tetragonal barium zinc aluminum silicide BaZn$_{2}$AlSi (No. 107) | DFT-r2SCAN | E$_{hull}$: 43 meV atom⁻¹ | cohesive energy (E$_{coh}$): 2.95 eV atom⁻¹ | density of states at the Fermi energy: 0.32 per eV per atom | bare Sommerfeld coefficient: 3.75 mJ/(mol K²) | ρ: 5.00 g/cm^3
NbRu2Pt (P4/mmm) | DFT-r2SCAN | E$_{hull}$: 0.0 meV atom⁻¹ | cohesive energy (E$_{coh}$): 6.62 eV atom⁻¹ | density of states at the Fermi energy: 0.69 per eV per atom | bare Sommerfeld coefficient: 6.56 mJ/(mol K²) | ρ: 13.78 g/cm^3 | formation enthalpy with spin-orbit coupling: -0.442 eV atom⁻¹
FeIrSi (Pnma) | DFT-r2SCAN | E$_{hull}$: 101 meV atom⁻¹ | cohesive energy (E$_{coh}$): 5.89 eV atom⁻¹ | density of states at the Fermi energy: 0.57 per eV per atom | bare Sommerfeld coefficient: 4.05 mJ/(mol K²) | ρ: 12.07 g/cm^3 | formation enthalpy with spin-orbit coupling: -0.396 eV atom⁻¹
orthorhombic intermetallic BaMg$_{2}$Ni (No. 63) | DFT-r2SCAN | E$_{hull}$: 83 meV atom⁻¹ | cohesive energy (E$_{coh}$): 2.56 eV atom⁻¹ | density of states at the Fermi energy: 0.65 per eV per atom | bare Sommerfeld coefficient: 6.16 mJ/(mol K²) | ρ: 3.89 g/cm^3
monoclinic iron tetrafluoride (FeF4) (No. 14) | r²SCAN+U+rVV10 | isochoric molar heat capacity at 50 K: 19.0 J/(mol K) | isochoric molar heat capacity at 100 K: 48.0 J/(mol K) | isochoric molar heat capacity at 200 K: 83.5 J/(mol K) | isochoric molar heat capacity at 298 K: 100.0 J/(mol K) | isochoric molar heat capacity at 600 K: 117.0 J/(mol K) | isochoric molar heat capacity at 1000 K: 122.0 J/(mol K)
Hf4RhPd3 (Pm) | DFT-r2SCAN | E$_{hull}$: 14 meV atom⁻¹ | cohesive energy (E$_{coh}$): 6.13 eV atom⁻¹ | density of states at the Fermi energy: 0.69 per eV per atom | bare Sommerfeld coefficient: 13.04 mJ/(mol K²) | ρ: 12.9 g/cm^3 | formation enthalpy with spin-orbit coupling: -0.739 eV atom⁻¹
orthorhombic lanthanum platinum germanide La$_{3}$Pt$_{4}$Ge$_{4}$ (No. 71) | DFT-r2SCAN | E$_{hull}$: 28 meV atom⁻¹ | cohesive energy (E$_{coh}$): 5.65 eV atom⁻¹ | density of states at the Fermi energy: 0.60 per eV per atom | bare Sommerfeld coefficient: 15.5 mJ/(mol K²) | ρ: 10.5 g/cm^3 | formation enthalpy with spin-orbit coupling: -1.090 eV atom⁻¹
triclinic calcium molybdenum nitride Ca$_{2}$MoN$_{3}$ (No. 2) | DFT-r2SCAN | vibrational contribution to the entropy at 50 K: 7.2 J/(mol K) | vibrational contribution to the entropy at 100 K: 31.8 J/(mol K) | vibrational contribution to the entropy at 200 K: 85.2 J/(mol K) | vibrational contribution to the entropy at 298 K: 127.8 J/(mol K) | vibrational contribution to the entropy at 600 K: 219.0 J/(mol K) | vibrational contribution to the entropy at 1000 K: 291.6 J/(mol K)
PtGa co-doped with Cu (1 of 12 Pt sites) and Al (4 of 12 Ga sites) | DFT-r2SCAN | (V$_{compound}$ − V$_{elements}$)/V$_{elements}$: -11.2 % | energy of formation ΔE$_{f}$: -0.786 eV/atom | decomposition energy (compound minus competing phases): 0.0015 eV/atom
tetragonal intermetallic Ta$_{3}$Mo$_{2}$ (No. 139) | PBEsol+DMFT | Sommerfeld coefficient γ: 11.205 mJ/(mol K²)
orthorhombic Ni$_{5}$GeAs$_{2}$ (No. 71), (001) surface plane, 11.2-Å-thick slab | PBEsol+DMFT | Sommerfeld coefficient γ: 10.016 mJ/(mol K²)
SrLa5 (P4/mmm) | DFT-r2SCAN | E$_{hull}$: 15 meV atom⁻¹ | cohesive energy (E$_{coh}$): 3.56 eV atom⁻¹ | density of states at the Fermi energy: 0.79 per eV per atom | bare Sommerfeld coefficient: 11.10 mJ/(mol K²) | ρ: 5.25 g/cm^3
rhombohedral magnesium yttrium hafnium oxide MgY$_{2}$HfO$_{6}$ (No. 148) | DFT-r2SCAN | lowest ω$_{opt}$(Γ) (< 0 if imaginary): 115.3 cm^-1 | mean linear thermal expansivity at 300 K: -1.763 10⁻⁶/K | Grüneisen constant γ at 300 K: -0.212 | heat capacity C$_{p}$ at 300 K: 194.9 J/(mol K) | S at 298.15 K: 199.5 J/(mol K)
tetragonal nickel dioxide (NiO2) (No. 141) | PBEsol+DMFT | Sommerfeld coefficient γ: 1.350 mJ/(mol K²)
EuGaGe (P63/mmc) | DFT-r2SCAN | E$_{hull}$: 0.0 meV atom⁻¹ | cohesive energy (E$_{coh}$): 3.67 eV atom⁻¹ | density of states at the Fermi energy: 0.53 per eV per atom | bare Sommerfeld coefficient: 3.75 mJ/(mol K²) | ρ: 7.04 g/cm^3
LaRuIrGa2 (I-4m2) | PBEsol+DMFT | Sommerfeld coefficient γ: 5.280 mJ/(mol K²)
ScMgGaAl (Pmmm) | DFT-r2SCAN | E$_{hull}$: 28 meV atom⁻¹ | cohesive energy (E$_{coh}$): 3.47 eV atom⁻¹ | density of states at the Fermi energy: 0.28 per eV per atom | bare Sommerfeld coefficient: 2.60 mJ/(mol K²) | ρ: 3.79 g/cm^3
Ba6PtAu (P-31c) | DFT-r2SCAN | E$_{hull}$: 7 meV atom⁻¹ | cohesive energy (E$_{coh}$): 3.17 eV atom⁻¹ | density of states at the Fermi energy: 0.68 per eV per atom | bare Sommerfeld coefficient: 12.88 mJ/(mol K²) | ρ: 4.86 g/cm^3 | formation enthalpy with spin-orbit coupling: -0.482 eV atom⁻¹
hexagonal tantalum diboride (TaB2) | r²SCAN, harmonic | ratio of upper to lower edge energy of the lowest-energy phonon gap with the r2SCAN meta-GGA (taken as 1 if gapless): 2.43 | DFT-r2SCAN zero point energy: 85.2 meV atom⁻¹ | phonon entropy at 298 K calculated with r2SCAN: 48.6 J/(mol K) | volumetric heat capacity at 298 K in the harmonic approximation (r2SCAN): 2.989 MJ/(m³·K) [observed: standard entropy 44.4 J/(mol K) (298 K)]
monoclinic intermetallic Sr$_{2}$Ir$_{2}$Al (No. 15) | DFT-r2SCAN | E$_{hull}$: 39 meV atom⁻¹ | cohesive energy (E$_{coh}$): 4.82 eV atom⁻¹ | density of states at the Fermi energy: 0.41 per eV per atom | bare Sommerfeld coefficient: 4.85 mJ/(mol K²) | ρ: 8.45 g/cm^3 | formation enthalpy with spin-orbit coupling: -0.512 eV atom⁻¹
tetragonal intermetallic Co$_{2}$AgSn (No. 123) | PBEsol+DMFT | Sommerfeld coefficient γ: 45.16 mJ/(mol K²)
hcp gadolinium (Gd) (No. 194) | r²SCAN, harmonic | ratio of upper to lower edge energy of the lowest-energy phonon gap with the r2SCAN meta-GGA (taken as 1 if gapless): 1 | DFT-r2SCAN zero point energy: 14.7 meV atom⁻¹ | phonon entropy at 298 K calculated with r2SCAN: 50.2 J/(mol K) [observed: standard entropy 68.07 J/(mol K) (298 K)]
tetragonal hafnium rhenium boride Hf$_{2}$ReB$_{2}$ (No. 127) | r²SCAN, harmonic | first phonon bandgap edge ratio f$_{upper}$/f$_{lower}$ from r2SCAN (1 when no gap exists): 2.19 | DFT-r2SCAN zero point energy: 57.4 meV atom⁻¹ | phonon entropy at 298 K calculated with r2SCAN: 114.0 J/(mol K)
Ti5Pb (Cmmm) | PBEsol+DMFT | Sommerfeld coefficient γ: 21.420 mJ/(mol K²)